According to DFT (r2SCAN), a (201̄) slab of Ca₂PdGa₃ [#8] has an adsorption energy of whole N2 in r2SCAN of -0.27 eV.